Calculated properties

Calculations on Ni₂Ag₃Cu₂ [C2/m, #12] with PBEsol+DMFT yield a maximum long-time d-shell magnetic moment in the paramagnetic phase of 0.265 Bohr magnetons, a largest instantaneous d-electron local moment of 0.980 Bohr magnetons and an effective mass enhancement of 1.813. With r²SCAN+rVV10, we obtain for K₃NpCl₇ [Cm, #8] a modulus of the Np atomic spin moment with SO coupling of 2.74 Bohr magnetons and a net spin magnetisation including spin-orbit coupling of 2.87 μB per formula unit. Calculations on ordered KCuSe₀.₂₅S₀.₇₅ [Imm2, #44] (-1.2% equibiaxial strain in (010)) with HSE06 yield a lowest q = 0 optical phonon frequency ν_opt (minus sign if imaginary) of 57.96 cm^-1. Calculations on CaMg₄Ir [Pmma, #51] with r²SCAN yield a d_NN(Mg–Ir) of 2.62 Å and a d_NN(Ca–Ir) of 2.97 Å. With r²SCAN+rVV10 with HSE06 band edges, we obtain for Bi on Te's site in BiTeI [P21/m] (remark: further charges may be stable) a ZPL (e⁻ capture at q = 0) of 1.12 eV, a reorganization energy for electron capture by the q = 0 defect of 0.20 eV, a ⟨ħω⟩ (e⁻ capture, initial q = 0) of 11 meV, a Huang–Rhys factor S (lower bound, electron capture, q = 0) of 17.8, a classical electron capture barrier ΔE_b (initial charge 0) of 1.02 eV and an emission maximum assuming radiative electron capture by a center of charge 0 of 0.91 eV. Calculations on hole carriers in ordered AgTe₀.₅Se₀.₅ [Cm, #8] with r²SCAN + spin-orbit coupling (remark: The undoped crystal's own electrons and holes change the coefficient by 10 μV/K or more up to 10²¹ per cm³ at 300 K, up to 10²¹ at 600 K and up to 10²¹ at 900 K, and the second set's often at heavier doping and lower temperature too. Those values, of which some even have their sign reversed, hang on the overlap, and on giving electrons and holes the same relaxation time. r2SCAN can close a real gap. HSE06 gives these bands no gap) yield a Seebeck coefficient S at T = 600 K and doping concentration 1e+18 cm⁻³ of -19 μV K⁻¹, a Seebeck coefficient S at T = 600 K and doping concentration 1e+19 cm⁻³ of -19 μV K⁻¹, a Seebeck coefficient S at T = 600 K and doping concentration 1e+20 cm⁻³ of -19 μV K⁻¹ and a Seebeck coefficient S at T = 600 K and doping concentration 1e+21 cm⁻³ of -8 μV K⁻¹. With r²SCAN, we obtain for Zr₂Co₂Ni [C2/c, #15] an avg. Bader vol. (Zr) of 14.2 Å^3, an avg. Bader vol. (Co) of 15.4 Å^3 and an avg. Bader vol. (Ni) of 15.6 Å^3. Calculations on Mg₅Y [P4/mmm, #123] with WC yield an enthalpy of formation of -0.04 eV atom⁻¹. Calculations on Gd₃FeAlS₇ [P6₃, #173] with PBEsol yield a largest atomic spin magnetic moment of 6.896 Bohr magnetons. With r²SCAN, we obtain for RbPu₄O₁₂ [C2/m, #12] a d_NN(Pu–O) of 1.82 Å and a d_NN(Rb–O) of 2.92 Å. With r²SCAN with HSE06 band edges, we obtain for a P antisite on the Ga site in GaAl₂P₃ [Cc, #9] an E_ZPL (hole capture, initial charge +1) of 1.18 eV, a lattice reorganization energy λ (h⁺ capture, initial q = +1) of 0.30 eV, an average phonon energy for hole capture in charge state +1 of 37 meV, a lower bound to the Huang-Rhys S factor for hole capture at a centre in charge state +1 of 8.0, a classical energy barrier for hole capture by multiphonon emission at charge +1 of 0.65 eV and an emission maximum assuming radiative hole capture by a center of charge +1 of 0.88 eV. Calculations on Mg5CdO6 [C2/m] (at 600 K) with r²SCAN yield a percentage ratio of third-order to harmonic forces under classical thermal sampling of 19 and a 4ph percentage of the scattering rate of heat-carrying modes of 12. Calculations on ZnMn₂GaO₆ [P1, #1] with r²SCAN+U yield an elastic constant C45 of 8.6 GPa, an elastic constant C46 of -0.7 GPa and an elastic constant C56 of 14.0 GPa. With r²SCAN+U, we obtain for KBaUCl₆ [P-31c, #163] an average Bader charge of K of 0.89 e, an average Bader charge of Ba of 1.63 e, an average Bader charge of U of 2.14 e and an average Bader charge of Cl of -0.78 e. With r²SCAN+U+rVV10, we obtain for ordered Rb₁.₅K₀.₅MnCl₄ [P-3m1, #164] an electron effective mass m_n* (density of states) of 0.51 mₑ, a CB effective density of states at room temperature of 9.2e+18 cm^-3, an energy separation to the next conduction band of the same spin of 0.54 eV, an effective mass (holes) of 8.8 mₑ, a valence band DOS mass of 13 mₑ and an effective DOS N_v (T = 300 K) of 1.1e+21 cm^-3. Calculations on LaMnInS₃ [Pnma, #62] with r²SCAN yield a shear elastic modulus of 21.0 GPa, an elastic modulus (E) of 53.9 GPa, a ν of 0.28, a crystallographic density D_x of 4.55 g/cm^3, a bulk modulus (K) of 41.1 GPa and an A^U of 0.26.